HSE gives Rb₂Pd₃S₄ (Fddd, #70) a total magnetic moment per atom of 0.00 μB per atom. GGA-PBEsol gives Na8S3 (P-3m1) a total magnetic moment per atom of 0.00 μB per atom.